Mn3Si (space group Pm-3n, #223), at 2 GPa
functional: HSE
net magnetic moment μ: 2.96 μB per atom

Na2GeBr4 (space group Cmmm), on the lattice of Na2SnBr4
functional: LDA
calculated smallest valence-to-conduction band gap at the same k-point: 2.831 eV

ordered W0.25Mo0.75O2 (space group Immm, #71)
functional: r²SCAN
formation energy: -2.10 eV/atom

Nb8C2N (space group C2/m)
functional: r²SCAN
resistivity × MFP, worst axis: 17.1 ×10⁻¹⁶ Ω m²

Pnma Sb2S3(100) on Pnma Ca3AsN(100)
functional: r2SCAN+rVV10
interfacial work of separation: 1.01 J m⁻²
shortest nearest-neighbour distance across the interface: 1.95 Å
potential step due to the interface dipole: 2.45 eV

Sc7O2N5 (space group P-1, #2)
functional: r²SCAN
net magnetic moment μ: 0.00 μB per atom

YZrB4 (space group Immm, #71)
functional: r²SCAN
reflectance at 450 nm: 44 %
reflectance at 550 nm: 44 %
reflectance at 633 nm: 39 %
reflectance at 650 nm: 39 %

InCr4CoSe8 (space group F-43m, #216), neutral copper at an interstitial site (Cu_{i}), 28-atom cell
functional: HSE
electronic DOS in a window of about ±0.4 eV centered on the Fermi energy: 0.160 states/eV per atom
spin polarization near E_F: 86.18 %
net spin magnetic moment per cell: 20.84 μB
largest atomic spin magnetic moment: 3.407 μB

La2CoGa6 (space group Fm-3m, #225), double counting: fixed, bands: r2scan, kelvin: 600
functional: r2SCAN+DMFT at 600 K with a fixed double counting, paramagnetic
E_g (DMFT, paramagnetic): 0.0 eV
m*/m_DFT from DMFT: 1.16
Sommerfeld constant per formula unit calculated within DMFT: 6.3 mJ/(mol K²)
largest PM-state long-lived site magnetic moment along one axis calculated with DMFT: 0.16 μB
largest unscreened (instantaneous) local moment along one axis within DMFT: 1.41 μB

La3ReO8 (space group Cmcm, #63), n-type conduction
functional: HSE06 + SOC
Seebeck coefficient (1e+18 cm⁻³ doping, 600 K): -732 μV K⁻¹
Seebeck coefficient (1e+19 cm⁻³ doping, 600 K): -534 μV K⁻¹
Seebeck coefficient (1e+20 cm⁻³ doping, 600 K): -335 μV K⁻¹
Seebeck coefficient (1e+21 cm⁻³ doping, 600 K): -139 μV K⁻¹

LaYBr6 (space group C2/m)
functional: HSE
calculated energy band gap of an isolated layer: 4.74 eV

TiGe2O6 (space group C2/c, #15), germanium antisite on the titanium site (Ge_{Ti})
functional: r2SCAN with HSE06 band edges
remark: further charges may be stable
emission linewidth at 300 K for electron capture by the +1 charge state: 0.73 eV